Within DFT-PBEsol, rhombohedral ZrSiO<sub>4</sub> (#166) is found to have a volume of the unit cell (hexagonal axes) of 168.3 Å³ and a number of atoms in the cell of 18.
Within CHGNet 0.3.0 (machine-learned potential), tetragonal TaZrTi<sub>2</sub>O<sub>8</sub> (#89) is found to have a volume of the unit cell (12 atoms) of 127.3 Å³.
tetragonal Bi<sub>3</sub>Cu<sub>4</sub>O<sub>4</sub>S<sub>4</sub> (#139) was studied in r2SCAN+rVV10, where its volume of the unit cell equals 495.9 Å³ and its number of formula units Z equals 2.
tetragonal Rh<sub>2</sub>CuAl (#123) was studied in r2SCAN+SOC, where its volume of the unit cell equals 51.71 Å³ and its number of formula units Z equals 1.
Within DFT-r2SCAN, cubic HfNiCuIn (#216) is found to have a volume of the unit cell (Z = 4) of 247.6 Å³.
Within DFT-r2SCAN, tetragonal Mg<sub>2</sub>SnGeAs<sub>4</sub> (#82) is found to have a volume of the unit cell of 417.8 Å³, a number of atoms in the cell of 16 and a volume per atom of 26.11 Å³.
Within DFT-r2SCAN, RaPbF6 (Cmme) is found to have a volume of the unit cell of 517.1 Å³ and a number of atoms in the cell of 32.
tetragonal SrCa<sub>2</sub>GeO (#123) was studied in DFT-r2SCAN, where its volume of the unit cell equals 112.4 Å³, its number of atoms in the cell equals 5 and its volume per atom equals 22.49 Å³.